With DFT-PBEsol, we obtain for L12 TaIr3 (pressure: 6 GPa) (remark: without LO-TO splitting) a maximum zone-center phonon frequency (no LO-TO splitting) of 187 1/cm.
With MACE-MPA-0 (machine-learned potential), we obtain for silver(I) phosphide (Ag3P) in Pm-3m (remark: without LO-TO splitting) a maximum zone-center phonon frequency (no LO-TO splitting) of 335 1/cm.
With PET-OMAD-S (machine-learned potential), we obtain for Zr2Pd2InP in I-42d (remark: without LO-TO splitting) a maximum zone-center phonon frequency (no LO-TO splitting) of 255 1/cm.
With DFT-r2SCAN, we obtain for InWO4F in C2/m (remark: without LO-TO splitting) a maximum zone-center phonon frequency (no LO-TO splitting) of 1028 1/cm.
With DFT-r2SCAN, we obtain for Sr4TiRuO8 in Cmmm (remark: without LO-TO splitting) a maximum zone-center phonon frequency (no LO-TO splitting) of 792 1/cm.
With MACE-MPA-0 (machine-learned potential), we obtain for K3NbO4 in Imm2 (remark: without LO-TO splitting) a maximum zone-center phonon frequency (no LO-TO splitting) of 794 1/cm.
Calculations on MgGa2Te4 in I422 with r2SCAN+rVV10 (remark: has imaginary modes; without LO-TO splitting) yield a maximum zone-center phonon frequency (no LO-TO splitting) of 240 1/cm.
With DFT-PBEsol, we obtain for Nb4Rh4Sn3Sb in P-43m (+0.5% biaxial strain in the (111) plane) (remark: without LO-TO splitting) a maximum zone-center phonon frequency (no LO-TO splitting) of 225 1/cm.